[r2SCAN meta-GGA] SrAgP (P63/mmc): unit cell volume (Z = 2) = 140.0 Å³
[DFT (PBE)] Zn2SnSiO6 (R3): unit cell volume (hexagonal axes, 30 atoms) = 320.9 Å³, volume per atom = 10.70 Å³
[r2SCAN meta-GGA] C15 ZrFe2: unit cell volume = 356.6 Å³, number of atoms in the cell = 24
[GAM] TiZr2Ru (I4/mmm): unit cell volume = 303.3 Å³, number of atoms in the cell = 16